First-principles data

At the r2SCAN+rVV10 level, ZnGaPO (P63mc) shows a cell volume V of 128.6 Å³ and a number of formula units Z of 2.
According to WC, Li2ZnSi (F-43m) has a cell volume of 217.2 Å³ and a number of formula units Z of 4.
At the r2SCAN+SOC level, Nb3Ni2 (I4/mmm) shows a unit cell volume of 150.9 Å³ and a number of formula units Z of 2.
According to r2SCAN+rVV10, CaLa2Te3 (P-3m1) has a unit-cell volume of 199.0 Å³, a number of formula units Z of 1 and a volume per atom of 33.17 Å³.
According to DFT (PBEsol), NaZnAs (P4/nmm) has a unit cell volume (Z = 2) of 119.6 Å³ and a volume per atom of 19.93 Å³.
According to DFT (r2SCAN), TiW (P21/m) has a unit cell volume (Z = 2) of 64.43 Å³.
According to DFT (PBEsol), IrSn2 (I4/mcm) has a cell volume of 234.2 Å³ and a number of atoms in the cell of 12.
At the PET-OMat-S (machine-learned potential) level, YV2Al4 (I4/mmm) shows a volume of the unit cell of 236.2 Å³ and a number of atoms in the cell of 14.
At the DFT (PBEsol) level, In2AlGaN3As (Cm) shows a volume of the unit cell (Z = 2) of 245.8 Å³.
According to DFT (r2SCAN), MgPtSn2 (Cmcm) has a unit cell volume (16 atoms) of 342.6 Å³.
According to DFT (r2SCAN), Pd5BiSe (P4/mmm) has a unit cell volume (Z = 1) of 122.4 Å³.
According to rigid-ion Morse (force field), SnSiO4 (P-6m2) has a conventional cell volume of 270.3 Å³, a number of formula units Z of 2 and a volume per atom of 22.52 Å³.
At the DFT (LDA) level, CdAlSbTe (R3m) shows a cell volume V (hexagonal axes, Z = 3) of 365.3 Å³.
According to hybrid DFT (HSE06), Ba3Ta2Se9 (P21/c) has a unit cell volume of 1644 Å³ and a number of atoms in the cell of 56.
According to DFT (r2SCAN), Ba4MnNb3O12 (Im-3m) has a unit-cell volume of 557.6 Å³ and a number of atoms in the cell of 40.
At the AM05 level, wurtzite GaSb (P63mc) shows a unit cell volume of 116.8 Å³, a number of formula units Z of 2 and a volume per atom of 29.21 Å³.